{"compound": "ordered RbKSe0.5S0.5", "space_group": "Pmn21, #31", "system": "+0.5% equibiaxial strain in (010)", "method": "PBEsol", "lowest optical phonon frequency at Γ (imaginary shown as negative) [cm^-1]": 44.39, "relative permittivity εr (electronic contribution, averaged over directions)": 3.706, "isotropically averaged refractive index n(λ → ∞)": 1.925}
{"compound": "Pd(001)/Sr2TiO4(001)", "method": "r2SCAN+rVV10", "interfacial spacing d [Å]": 2.38}
{"compound": "Sr2Zn3Ga", "space_group": "Cm, #8", "method": "r2SCAN", "shear modulus G [GPa]": 23.0, "elastic modulus [GPa]": 57.8, "Poisson's ratio ν": 0.26, "mass per unit volume [g/cc]": 5.17, "bulk modulus of elasticity [GPa]": 38.6, "universal anisotropy index A^U": 0.50}
{"compound": "Sr3BN3", "space_group": "P4/mmm", "system": "Co on Sr's site, site 1a at 0 0 0", "method": "r2SCAN with HSE06 band edges", "ZPL of the conduction-band-to-defect transition (initial charge state +3) [eV]": 0.79, "relaxation energy for electron capture in charge state +3 [eV]": 0.56, "mean energy of the phonons coupled to electron capture by a center of charge +3 [meV]": 40, "Huang–Rhys factor S (lower bound, electron capture, q = +3)": 14.0, "classical activation energy for non-radiative electron capture by a centre of charge +3 [eV]": 0.02}
{"compound": "Ca4Po3Te", "space_group": "Pm-3m", "system": "+1.2% biaxial strain in the (001) plane", "method": "DD-r2SCANH", "computed minimum direct band gap [eV]": 2.674}
{"compound": "Hf3Rh2PdGaAl2", "space_group": "Amm2, #38", "method": "r2SCAN", "density of electronic states at εF [per eV per atom]": 0.45}
{"compound": "BaRhCu2", "space_group": "R3m, #160", "method": "r2SCAN", "unit cell dimension a [Å]": 4.317, "mass per unit volume [g/cc]": 7.000, "average nearest-neighbor distance ⟨dNN⟩ [Å]": 2.613}
{"compound": "Rb2PbZrSe4", "space_group": "P2/m, #10", "method": "r2SCAN+rVV10", "minimum Zr–Se interatomic distance [Å]": 2.69, "minimum Pb–Se interatomic distance [Å]": 3.01, "minimum Rb–Se interatomic distance [Å]": 3.29}